According to r2SCAN, CsNdZnO3 in P63/mmc has a unit cell volume of 226.9 Å³ and a number of atoms in the cell of 12. At the r2SCAN+rVV10 level, Sn4Si3GeO16 in Immm shows a unit cell volume (48 atoms) of 479.6 Å³.